r²SCAN run on Ti2CuGa (P4/mmm) finished: ε″ (interband, 0.5 eV) = 32, ε″ (interband, 0.75 eV) = 30, ε″ (interband, 1 eV) = 31, ε″ (interband, 1.25 eV) = 32, ε″ (interband, 1.5 eV) = 24, ε″ (interband, 2 eV) = 16
GGA-PBEsol run on intermetallic TiIrBi (F-43m) (remark: doubtful) finished: mean clamped-ion dielectric constant = 22.02, isotropic average of the lattice thermal conductivity tensor at 300 K = 11.63 W/(m·K), isotopically pure lattice thermal conductivity κ_pure at 300 K, averaged over x, y and z = 11.74 W/(m·K), orientationally averaged refractive index in the long-wavelength limit = 4.692
r2SCAN+rVV10, without spin-orbit coupling, averaged at 300 K, over all directions run on CuHg2AlTe4 (Pmn21) finished: ⟨mh*⟩ = 0.75 m_e
r2SCAN+D3(BJ)-ATM run on ZnAlSbSe (R3m) finished: volume per atom = 26 Å^3/atom